{"formula": "FePt2Ni", "sg": "Pmmm", "xc": "PBEsol", "volume of the conventional unit cell [Å³]": 52.44, "number of formula units Z": 1}
{"formula": "molybdenum(III) chloride (MoCl3)", "sg": "C2/m", "xc": "PBE", "volume of the conventional unit cell [Å³]": 427.5, "number of atoms in the cell": 16}